Computed values

Formula & Space group & Functional & Result \\
\hline
Nb$_2$ReRuAu$_2$ & P4mm, no. 99 & DFT-r2SCAN & net moment per formula unit 0.00 μB \\
YCo$_4$Ni & P6/mmm, no. 191 & DFT-PBE & total magnetic moment 6.01 μB per formula unit \\
silicon carbide & R3m, no. 160 & r2SCAN+rVV10 & magnetic moment 0.00 μB/formula unit \\
enargite-type copper thiophosphate & - & DFT-r2SCAN & magnetic moment 0.00 μB per formula unit \\